{"compound": "Sr2Hf3S8", "space_group": "C2/m", "method": "r²SCAN", "bulk modulus K [GPa]": 57}
{"compound": "LaAu4In2", "space_group": "I4/mmm", "method": "r²SCAN", "bulk modulus K [GPa]": 103}
{"compound": "CuZr3S6", "space_group": "P31m", "method": "r²SCAN", "bulk modulus K [GPa]": 54}
{"compound": "BaCu2Te2", "space_group": "Pnma", "method": "r2SCAN+rVV10", "bulk modulus K [GPa]": 55}
{"compound": "Ba2AgZn4Ga3", "space_group": "P-4m2", "method": "r²SCAN", "bulk modulus K [GPa]": 53}
{"compound": "BaLaIr4Ge4", "space_group": "P4/mmm", "method": "r²SCAN", "bulk modulus K [GPa]": 94}
{"compound": "NiCu2", "space_group": "P-3m1", "method": "r²SCAN", "bulk modulus K [GPa]": 184}
{"compound": "Y12MgCu6", "space_group": "Im-3", "method": "r²SCAN", "bulk modulus K [GPa]": 55}
{"compound": "Y2Cu2Pb", "space_group": "P4/mbm", "method": "r²SCAN", "bulk modulus K [GPa]": 75}
{"compound": "Ba3AuSn33", "space_group": "R3m", "method": "r²SCAN", "bulk modulus K [GPa]": 35}
{"compound": "SrSn", "space_group": "Cmcm", "method": "r²SCAN", "bulk modulus K [GPa]": 36}
{"compound": "Ba4Bi2O", "space_group": "I4mm", "method": "r2SCAN+rVV10", "bulk modulus K [GPa]": 34}
{"compound": "V6O13", "space_group": "C2/m", "method": "LDA", "bulk modulus K [GPa]": 206}
{"compound": "CaGa3Al", "space_group": "I4mm", "method": "SevenNet-0 (machine-learned potential)", "bulk modulus K [GPa]": 49}
{"compound": "PbMgC2O6", "space_group": "R-3", "method": "PBEsol", "bulk modulus K [GPa]": 88}
{"compound": "Cr6C3N", "space_group": "C2/m", "method": "r²SCAN", "bulk modulus K [GPa]": 184}